Calculated properties

At the r²SCAN level, Ta₂AsP (Imm2) shows a unit cell volume (8 atoms) of 132.3 Å³.

According to r²SCAN, CsCuSe4 (P21) has a unit cell volume of 375.4 Å³, a number of atoms in the cell of 12 and a volume per atom of 31.28 Å³.

At the r²SCAN level, SrYAl4 (F-43m) shows a unit cell volume (Z = 4) of 519.2 Å³.

At the PET-OMat-S (machine-learned potential) level, Ir₂ZnAl (Fm3̄m) shows a unit cell volume of 221.2 Å³ and a number of atoms in the cell of 16.

According to r2SCAN+D3(BJ), PtV₂Te₆ (C2/m) has a conventional cell volume (18 atoms) of 445.3 Å³.

At the HSE level, NaTe (P63/mmc) shows a unit-cell volume of 258.8 Å³, a number of atoms in the cell of 8 and a volume per atom of 32.35 Å³.

According to GGA-PBEsol, TmCo₂B₂C (I4/mmm) has a unit cell volume of 123.1 Å³ and a number of atoms in the cell of 12.

At the r²SCAN level, In₂Si₂O₇ (P2₁/c) shows a cell volume of 262.2 Å³ and a number of atoms in the cell of 22.

At the r²SCAN level, GaAl₄P₅ (Imm2) shows a cell volume of 410.1 Å³ and a number of formula units Z of 2.

At the GGA-PBEsol level, Ba₃Al₃Ge₂SbO₁₄ (P321) shows a unit cell volume (23 atoms) of 323.4 Å³ and a volume per atom of 14.06 Å³.

At the r²SCAN level, Rh₇B₂ (C2/m) shows a unit cell volume (Z = 2) of 219.8 Å³.

At the r²SCAN level, Y4Se3 (Cmmm) shows a volume of the unit cell of 364.0 Å³ and a number of formula units Z of 2.